When trigonal CrTiHfN3 in P3m1 is calculated with HSE06 (remark: not the ground state), the magnetic moment is 2.02 μB per formula unit. When tetragonal Y3Co2Zn in P4/mmm is calculated with LDA, the magnetic moment per formula unit is 0.00 μB. When KLiTe in P63/mmc is calculated with r2SCAN+rVV10, the net moment is 0.00 μB/formula unit. We ran HSE06 on La(HF2)3 in Pm-3 and found that its magnetic moment per formula unit is 0.00 μB.